Simulation summary

[DFT (r2SCAN)] Hf6Ru5Rh (Immm, No. 71): closest Hf–Ru contact distance = 2.79 Å, closest Hf–Rh contact distance = 2.81 Å
[r2SCAN+U] Ba4Mn3AmO12 (R-3m, No. 166): closest Mn–O contact distance = 1.87 Å, closest Am–O contact distance = 2.18 Å, closest Ba–O contact distance = 2.83 Å
[r2SCAN+rVV10] Pt2GeO6 (C2/m, No. 12): closest Ge–O contact distance = 1.90 Å, closest Pt–O contact distance = 2.01 Å
[DFT (r2SCAN)] Y5Te (P4/mmm): closest Y–Te contact distance = 3.25 Å, Y–Y nearest-neighbor distance = 3.47 Å
[r2SCAN+rVV10] Cs2PtO2 (I4/mmm, No. 139): closest Pt–O contact distance = 1.84 Å, closest Cs–O contact distance = 3.02 Å
[r2SCAN+U] MnV2O5 (Cmcm, No. 63): closest V–O contact distance = 1.73 Å, closest Mn–O contact distance = 2.01 Å
[r2SCAN+rVV10] AgTa2S4 (P-3m1, No. 164): closest Ta–S contact distance = 2.45 Å, closest Ag–S contact distance = 2.77 Å
[DFT (r2SCAN)] Bi4Nb2O11 (P-1, No. 2): closest Nb–O contact distance = 1.88 Å, closest Bi–O contact distance = 2.08 Å
[r2SCAN+U] MgFeSn2O6 (P1): closest Fe–O contact distance = 2.03 Å, closest Sn–O contact distance = 2.03 Å, closest Mg–O contact distance = 2.05 Å
[DFT (r2SCAN)] Mg17AuAl11 (Cm): closest Au–Al contact distance = 2.61 Å, Al–Al nearest-neighbor distance = 2.66 Å, closest Mg–Au contact distance = 2.81 Å, closest Mg–Al contact distance = 2.87 Å, Mg–Mg nearest-neighbor distance = 3.00 Å
[DFT (r2SCAN)] Sr2Fe2Ge2N (C2/m, No. 12): closest Fe–N contact distance = 1.81 Å, closest Fe–Ge contact distance = 2.44 Å, closest Sr–N contact distance = 2.76 Å
[DFT (r2SCAN)] Cu6MgOF11 (P1, No. 1): closest Cu–O contact distance = 1.81 Å, closest Cu–F contact distance = 1.92 Å, closest Mg–F contact distance = 1.92 Å